DFT results

r2SCAN gives the (101) surface plane of Cu$_4$Pt [I4/m, tetragonal] (Cu-terminated, with Cu and Pt beneath) a surface energy per unit area of 1.75 J/m^2.
r2SCAN+rVV10 gives CePuSe$_4$Tl$_2$ [P2/m, monoclinic] a net magnetic moment μ of 0.75 μ_B/atom.
r2SCAN predicts that Al$_2$CuNi [P4/mmm, tetragonal] (on the lattice of NiPtAl2) has a lowest q = 0 optical phonon frequency ν$_{opt}$ (minus sign if imaginary) of 122.7 cm-1.
r2SCAN gives Ce$_2$Ge$_4$IrPd [Amm2, orthorhombic] a density of states at the Fermi level with spin-orbit coupling of 0.64 per eV per atom.
r2SCAN gives BCo$_2$HfRu [P4/mmm, tetragonal] a Hf-5d N(E$_F$) per eV per Hf atom of 0.065, a Co-3d N(E$_F$) per eV per Co atom of 0.61, a Ru-4d N(E$_F$) per eV per Ru atom of 0.43 and a B-2p N(E$_F$) per eV per B atom of 0.039.
r2SCAN+U+rVV10 predicts that As$_4$H$_{10}$MnO$_{16}$ [P$\bar{1}$, triclinic] has an electron band mass of 0.51 m0.
r2SCAN predicts that Mg$_3$Sr$_2$ [Fdd2, orthorhombic] has an elastic stiffness C11 of 36.8 GPa, an elastic stiffness C12 of 18.3 GPa, an elastic stiffness C13 of 11.9 GPa, an elastic stiffness C22 of 30.2 GPa, an elastic stiffness C23 of 18.6 GPa and an elastic stiffness C33 of 36.7 GPa.
r2SCAN predicts that AsBa$_2$O$_6$Sc [Fm$\bar{3}$m, cubic] has a Ba 5p electron count per atom (filled states) of 5.9, a centre of gravity of the occupied Ba 5p states with respect to the top of the valence band of -10.07 eV, a Sc 3d electron count per atom (filled states) of 1.3, a centre of gravity of the occupied Sc 3d states with respect to the top of the valence band of -2.75 eV, an As 4s electron count per atom (filled states) of 0.7 and a centre of gravity of the occupied As 4s states with respect to the top of the valence band of -9.04 eV.
r2SCAN+U predicts that GdCr$_3$(BO$_3$)$_4$ (gadolinium chromium borate) [R32, rhombohedral] has a Cr NQCC (absolute value) of 3.27 MHz and a maximum chromium nuclear quadrupole resonance (NQR) frequency of 1.76 MHz.
r2SCAN predicts that HfNi$_4$Ti [F$\bar{4}$3m, cubic] has a formation energy of -0.40 eV/atom.
LDA gives MgCu5 [P6/mmm] an electronic density of states near the Fermi level (within about 0.4 eV) of 0.329 states/eV per atom.
HSE06 gives BeLiP [R$\bar{3}$m, rhombohedral] a theoretical minimum direct energy gap of 2.955 eV.